* CrZnO₄ (#63): r²SCAN conventional cell volume (24 atoms) 286.1 Å³
* descloizite (PbZnVO₅H): r²SCAN conventional cell volume 432.7 Å³, number of atoms in the cell 36, volume per atom 12.02 Å³
* SnIn₂ZnP₄ (#121): r²SCAN conventional cell volume 386.6 Å³, number of formula units Z 2
* GeBi₂Te₄ (#119): PBEsol conventional cell volume 451.5 Å³, number of atoms in the cell 14, volume per atom 32.25 Å³
* Ca3La3AlGa2Si3 (C2): HSE06 conventional cell volume 631.6 Å³, number of atoms in the cell 24
* Au₂PtIrBa₈ (#10): r²SCAN conventional cell volume 547.1 Å³, number of formula units Z 1, volume per atom 45.59 Å³
* SnC (P63mc): PBEsol conventional cell volume (Z = 4) 127.4 Å³
* PdPt₃Si₄ (#6): MACE-MPA-0 (machine-learned potential) conventional cell volume 120.7 Å³, number of formula units Z 1
* Sn₄Co₂Sc₃ (#12): r²SCAN conventional cell volume 367.6 Å³, number of atoms in the cell 18
* Zr₁₃N₁₄ (#12): r²SCAN conventional cell volume (54 atoms) 712.3 Å³, volume per atom 13.19 Å³
* Be₂RuSi (#216): r²SCAN conventional cell volume 171.0 Å³, number of formula units Z 4, volume per atom 10.69 Å³
* Ta2WMo3 (P-3m1): r²SCAN conventional cell volume 97.92 Å³, number of formula units Z 1